First-principles data

- Y2AuSn3 [Fmmm]: r2SCAN absorption cross section per particle volume (C_abs/V) for a small sphere immersed in water, 400 to 700 nm 16 μm²/μm³, absorption cross section per particle volume (C_abs/V) for a small sphere immersed in water, 700 to 1350 nm 4.4 μm²/μm³